DFT results

compound; symmetry; method; result
Zn2Cu4Ca; I4/mmm; r²SCAN; "cell volume V 205.1 Å³; number of formula units Z 2; volume per atom 14.65 Å³"
Cs2ZrBr6 (cesium zirconium bromide); P-3m1; GGA-PBEsol; cell volume V (Z = 1) 311.1 Å³
SiSn; R3m; GGA-PBEsol; "cell volume V (hexagonal axes) 643.4 Å³; number of formula units Z 12; volume per atom 26.81 Å³"
Hg4MgSe4Te; Imm2; PET-OMat-S+D3(BJ) (machine-learned potential); "cell volume V (20 atoms) 599.8 Å³; volume per atom 29.99 Å³"
Al2Zn2MgCa; P-3m1; PBEsol+D3(BJ); cell volume V (Z = 1) 110.9 Å³
In4Ag3LiBa2; P-4m2; GGA-PBEsol; "cell volume V 259.6 Å³; number of formula units Z 1"
Hf6In2S; Fm-3m; r²SCAN; cell volume V (Z = 4) 773.2 Å³
PdNa; P63/mmc; r²SCAN; cell volume V (4 atoms) 95.72 Å³
Ni2PtSi4; R-3m; GGA-PBEsol; "cell volume V (hexagonal axes) 283.4 Å³; number of formula units Z 3; volume per atom 13.49 Å³"
ZrHf2S3Se3; R3; r²SCAN+D3(BJ); "cell volume V (hexagonal axes) 642.0 Å³; number of formula units Z 3"
stannite Cu2HgGeTe4; I-42m; r²SCAN; "cell volume V 458.9 Å³; number of formula units Z 2"
BiTaNa2O6; Fm-3m; MACE-MPA-0 (machine-learned potential); "cell volume V 551.3 Å³; number of atoms in the cell 40"
Zn3Ru2Y; P6/mmm; r²SCAN; cell volume V (Z = 1) 98.34 Å³
ZrPbO4; P21212; r²SCAN; "cell volume V (12 atoms) 153.5 Å³; volume per atom 12.79 Å³"
Co4Ir2MoTi; Amm2; GGA-PBEsol; "cell volume V (Z = 2) 195.7 Å³; volume per atom 12.23 Å³"
14H-SiC; P3m1; GFN1-xTB (tight binding); cell volume V (28 atoms) 316.0 Å³
NiTa2Te7; C2/m; r²SCAN+rVV10; cell volume V (Z = 4) 1078 Å³
hexagonal WC; P-6m2; TM; cell volume V (2 atoms) 20.76 Å³
CuAu-ordered InGaSb2; P-4m2; GGA-PBE; "cell volume V 132.8 Å³; number of atoms in the cell 4; volume per atom 33.20 Å³"
NbZrTh2Sb2; Immm; GGA-PBEsol; "cell volume V 303.6 Å³; number of formula units Z 2; volume per atom 25.30 Å³"
WMoS2Te2; P3m1; optB88-vdW; cell volume V (6 atoms) 134.8 Å³
GaTi3N4; P3m1; SevenNet-l3i5 (machine-learned potential); "cell volume V 96.49 Å³; number of formula units Z 1"
Ga2AsP; Cmmm; r²SCAN; "cell volume V 362.3 Å³; number of formula units Z 4; volume per atom 22.64 Å³"
L21 AlRu2Nb; -; RPBE; "cell volume V 239.9 Å³; number of atoms in the cell 16"